Simulation summary

monoclinic Co10 Cu1 Pd1 (space group Cm, monoclinic) by PET-OMat-S (machine-learned potential) -> volume per atom 11.3 Å³/atom